Cs2HgPdCl6 (I4/mmm, No. 139) by r²SCAN + spin-orbit coupling (remark: The undoped crystal's own electrons and holes change the coefficient by 10 μV/K or more up to 10¹⁸ per cm³ at 900 K, and the second set's often at heavier doping and lower temperature too. Those values hang on the gap, and on giving electrons and holes the same relaxation time. r2SCAN usually makes a gap too narrow. HSE06 gives these bands a gap of 2.15 eV) => undoped Seebeck coefficient (a, 600 K) -71 μV/K, undoped Seebeck coefficient (a, 900 K) -141 μV/K, undoped Seebeck coefficient (c, 600 K) -70 μV/K, undoped Seebeck coefficient (c, 900 K) 109 μV/K